Simulation summary

1. BaLaFe2O6 (space group No. 225): PBEsol (remark: other calculations of this phase find no net moment) magnetic moment 6.52 μB per formula unit
2. Cs3AgPb4 (space group No. 59): r2SCAN total magnetic moment per formula unit 0.00 μB
3. HfVP (space group No. 189): HSE06 total spin moment 1.46 μB/formula unit
4. AgAlS2 (space group No. 115): HSE06 magnetic moment 0.00 μB per formula unit
5. NbMnSb (space group No. 216): r2SCAN net moment 1.00 μB/formula unit
6. HfFe2Pd9 (space group No. 123): r2SCAN net moment per formula unit 9.0 μB
7. Zn5Se4S (space group No. 160): r2SCAN total magnetic moment 0.00 μB/formula unit
8. TiMnCoGa (space group No. 216): LDA net moment 0.92 μB per formula unit
9. Lu4FeVO10 (space group P1): r2SCAN+U net magnetic moment 0.00 μB/formula unit
10. Cr2Sn2S5 (space group No. 2): r2SCAN+rVV10 (remark: the magnetic order is undecided) magnetic moment 0.00 μB/formula unit
11. Fe2Pd5Ni3 (space group No. 12): MVS (remark: another spin order may be lower) net magnetic moment 10.24 μB/formula unit
12. fluorite-type BaF2: HSE06 total spin moment 0.00 μB/formula unit
13. MnOF (space group No. 11): r2SCAN+rVV10 magnetic moment per formula unit 0.00 μB
14. KNa2VO4 (space group No. 121): r2SCAN+rVV10 magnetic moment 0.00 μB per formula unit
15. LuCuO2 (space group No. 194): r2SCAN net moment 0.00 μB/formula unit
16. RbVNiO6 (space group No. 74): LDA (remark: doubtful; another spin order may be lower) total magnetic moment 1.03 μB per formula unit
17. Co3AgAl4 (space group Im-3m): MS-B86bl (remark: another spin order may be lower) total spin moment 2.49 μB per formula unit
18. Zr4MnSi (space group No. 124): r2SCAN magnetic moment per formula unit 0.00 μB
19. Ta2NiC2 (space group No. 71): r2SCAN magnetic moment per formula unit 0.00 μB
20. Zr8C4N3 (space group No. 166): r2SCAN magnetic moment 0.00 μB per formula unit
21. NiV2O6 (space group No. 15): r2SCAN+U (remark: the magnetic order is undecided) total spin moment 2.00 μB/formula unit
22. Ir2Au3 (space group No. 10): r2SCAN magnetic moment 0.00 μB per formula unit
23. Ga2Zr4NbN3 (space group No. 160): PBE total spin moment 0.00 μB per formula unit
24. CaCoIr (space group No. 74): r2SCAN total spin moment per formula unit 0.00 μB
25. LuFeNSe (space group No. 123): OFR2 (remark: not the ground state) total magnetic moment 3.20 μB/formula unit
26. NaAlSi (space group No. 129): r2SCANh total magnetic moment 0.00 μB per formula unit
27. Ba2LaTaO6 (space group No. 12): HSE06 magnetic moment per formula unit 0.00 μB
28. Ti3Zn4Al5 (space group No. 47): PBEsol net magnetic moment per formula unit 0.00 μB
29. Zr3Mo2Co2Si2 (space group No. 4): r2SCAN net moment 0.00 μB per formula unit
30. Gd2Co2Si3Ge3 (space group C2): PBEsol (remark: another spin order may be lower) total magnetic moment 13.68 μB/formula unit
31. Nd2O2Se (space group No. 164): r2SCAN (remark: 4f moments left out) net moment 0.00 μB per formula unit
32. Y2TiAu6 (space group P6/mmm): LDA total magnetic moment 0.00 μB/formula unit